Simulation summary

rhombohedral BaCa₂Ta₂O₈ (R3m, rhombohedral) by PBEsol → mean electronic relative permittivity 3.740, long-wavelength refractive index (mean over directions) 1.934, birefringence (extraordinary less ordinary index) 0.062
hexagonal NbNiGa (P6̄m2, hexagonal) by r2SCAN → mean Bader basin volume (Nb) 14.3 Å³, mean Bader basin volume (Ni) 13.9 Å³, mean Bader basin volume (Ga) 14.6 Å³